First-principles data

r²SCAN+rVV10 run on ruarsite (RuAsS) finished: unit cell volume (12 atoms) = 193.3 Å³